First-principles data

Calculations on Ba3Lu2O6 (I4/mmm) with r²SCAN yield a unit cell volume of 395.6 Å³ and a number of atoms in the cell of 22. Calculations on Mg2CdSn5O8 (Pm) with r²SCAN+D3(BJ) yield a conventional cell volume (Z = 1) of 271.1 Å³. With PET-OMAD-S (machine-learned potential), we obtain for A15 Nb3Au a conventional cell volume of 138.5 Å³, a number of formula units Z of 2 and a volume per atom of 17.32 Å³. Calculations on AlB2-type VB2 (P6/mmm) with rSCAN yield a unit cell volume (3 atoms) of 23.29 Å³ and a volume per atom of 7.763 Å³. Calculations on GeS2 (I41/amd) with MACE-MPA-0 (machine-learned potential) yield a volume of the unit cell of 251.5 Å³, a number of atoms in the cell of 12 and a volume per atom of 20.96 Å³. With PBEsol, we obtain for GeSiO4 (P21212) a unit cell volume of 101.5 Å³, a number of formula units Z of 2 and a volume per atom of 8.458 Å³. With r²SCAN, we obtain for B2 YZn (Pm-3m) a unit cell volume (2 atoms) of 45.35 Å³. Calculations on Ca3SbPO8 (R3m) with SevenNet-0 (machine-learned potential) yield a cell volume (hexagonal axes) of 528.6 Å³ and a number of atoms in the cell of 39. With HSE06, we obtain for CsPrCdTe3 (Cmcm) a conventional cell volume of 975.6 Å³ and a number of atoms in the cell of 24. With r²SCAN+rVV10, we obtain for Na4WMo3O14 (P1) a unit cell volume of 270.2 Å³ and a number of formula units Z of 1. With PET-MAD-S 1.6 (machine-learned potential), we obtain for Sn9Si (R3m) a unit-cell volume (hexagonal axes) of 1016 Å³, a number of atoms in the cell of 30 and a volume per atom of 33.87 Å³. With SevenNet-0 (machine-learned potential), we obtain for ZnAg7 (Fm-3m) a unit cell volume (Z = 4) of 566.0 Å³. With rigid-ion Morse (force field), we obtain for Li2CaSiO4 (P3121) a cell volume V (Z = 3) of 266.7 Å³ and a volume per atom of 11.11 Å³. Calculations on Na2Ni3O5 (P-1) with r²SCAN+U yield a cell volume V of 191.6 Å³, a number of atoms in the cell of 20 and a volume per atom of 9.580 Å³. With LDA, we obtain for AuCuAl (F-43m) a volume of the unit cell of 191.2 Å³, a number of formula units Z of 4 and a volume per atom of 15.93 Å³. Calculations on RbKLiP (P63mc) with HISS (remark: doubtful: it relaxed to a cell whose proportions differ from the given one's by over 8%) yield a cell volume (8 atoms) of 243.5 Å³. Calculations on In2Al5GaTe3SeS4 (Cm) with HSE06+D3 yield a unit-cell volume (32 atoms) of 858.4 Å³. With r²SCAN, we obtain for Ni12InSb3 (P4/mmm) a unit cell volume (Z = 1) of 201.0 Å³. With PET-MAD-S 1.6 (machine-learned potential), we obtain for K4MgCdSn2 (P-6m2) a unit cell volume of 288.2 Å³ and a number of formula units Z of 1. With PET-OMat-S (machine-learned potential), we obtain for InGa2Y3N6 (Amm2) a unit-cell volume of 366.0 Å³ and a number of atoms in the cell of 24. With LDA, we obtain for InAl2Sb3 (I-4m2) a unit cell volume (12 atoms) of 364.0 Å³. With r²SCAN, we obtain for SiP2H2 (Fdd2) a unit cell volume of 652.4 Å³ and a number of formula units Z of 8. With r²SCAN+SOC, we obtain for Na2TlInBr4 (P2/m) a unit cell volume (Z = 1) of 250.3 Å³. Calculations on Co2WAl2 (I4/mmm) with r²SCAN (remark: doubtful) yield a cell volume V (10 atoms) of 137.2 Å³. Calculations on Al2PSb (R-3m) with PET-MAD-S 1.6 (machine-learned potential) yield a volume of the conventional unit cell (hexagonal axes, 12 atoms) of 235.2 Å³. Calculations on Al3B3As4Sb2 (P3m1) with PBEsol yield a cell volume of 235.6 Å³ and a number of atoms in the cell of 12. Calculations on Ca5SnSb2 (I4/mcm) with r²SCAN+rVV10 yield a cell volume V of 955.8 Å³ and a number of formula units Z of 4. With r²SCAN, we obtain for Sr2IrO4 (I4/mmm) a unit cell volume of 193.8 Å³ and a number of formula units Z of 2. Calculations on MgO (P42/mnm) with LDA yield a unit cell volume of 96.17 Å³ and a number of formula units Z of 4. With r²SCAN, we obtain for MoIr2 (Pnma) a unit-cell volume (12 atoms) of 174.4 Å³. With Stillinger-Weber (force field), we obtain for Cd2ZnSTe2 (Cm) a cell volume (Z = 2) of 345.3 Å³. With r²SCAN+rVV10, we obtain for Cs2NiAs2 (Cmcm) a conventional cell volume of 624.2 Å³ and a number of atoms in the cell of 20.